First-principles data

formula  symmetry  case  functional  result
Ho2Mo2C3  C2/m  -  r2SCAN  energy of the highest-frequency phonon mode 93 meV
rhombohedral ferric fluoride  -  (01-12)-oriented surface, outermost layer a half-occupied layer of F, subsurface F and Fe, from the bulk band edges  HSE06  E_vac − E_VBM 11.78 eV
Nb10Ga6C  P-31m  -  r2SCAN  volume-specific absorption cross-section σ_abs/V of a small sphere in H₂O (400–700 nm) 13 μm²/μm³; volume-specific absorption cross-section σ_abs/V of a small sphere in H₂O (700–1350 nm) 4.2 μm²/μm³
6H-Ba3ZnRu2O9  -  temp. 600 K  r2SCAN  frequency at 50% cumulative lattice thermal conductivity 60 cm-1; frequency at 90% cumulative lattice thermal conductivity 300 cm-1
BaCaHfSnO6  F-43m  -  r2SCAN  Ba 5p electron count per atom (filled states) 5.9; band center ε_5p − E_VBM of occupied Ba states -10.28 eV; Hf 5d electron count per atom (filled states) 1.9; band center ε_5d − E_VBM of occupied Hf states -2.95 eV; Sn 5s electron count per atom (filled states) 0.6; band center ε_5s − E_VBM of occupied Sn states -6.32 eV
Ni2SiO4 (dinickel orthosilicate)  Fd-3m  temp. 600 K  r2SCAN+U  lattice thermal conductivity (kL) 13 W/(m K); kL (no isotope scattering) 13 W/(m K); κL at 100 nm grain size 8.1 W/(m K); phonon thermal diffusivity 3.2 mm²/s; heat capacity at constant volume (Cv) 3.98 MJ/(m³ K); heat-capacity-weighted anharmonic phonon linewidth as a percentage of frequency 2.4
Mn5Ir  Cmmm  -  r2SCAN + spin-orbit coupling  spin contribution to the magnetization 0.42 T
K2TeCl6  P21/c  electrons  HSE06 + spin-orbit coupling  thermopower S with 1e+18 carriers/cm³ at 600 K -672 uV/K; thermopower S with 1e+19 carriers/cm³ at 600 K -475 uV/K; thermopower S with 1e+20 carriers/cm³ at 600 K -281 uV/K; thermopower S with 1e+21 carriers/cm³ at 600 K -103 uV/K
La3Ni3Ga  Cmcm  (130)-oriented surface, spin polarization neglected  r2SCAN  E_surf 0.92 J/m^2
Cu2ZnSiSe2S2  C2  -  r2SCAN  maximum thickness-extensional electromechanical coupling k_t² 0.0 %; maximum longitudinal piezoelectric strain coefficient 0.7 pC/N; maximum longitudinal piezoelectric constant e33 0.06 C m⁻²; maximum effective transverse piezoelectric coefficient e31,f 0.08 C m⁻²; maximum longitudinal piezoelectric voltage coefficient 8.1 mV m/N; max. harvester FoM e31,f²/ε 0.1 GPa
NaTlS2  Pna21  -  r2SCAN+rVV10, at 0 K, by one route  spontaneous electric polarisation (Ps) 45.4 μC/cm²
Sc2Fe3Si  P63/mmc  (10-10)-oriented surface, outermost layer Sc2Fe, subsurface 2 Fe  r2SCAN  μ_loc (topmost Fe atoms) 2.83 μB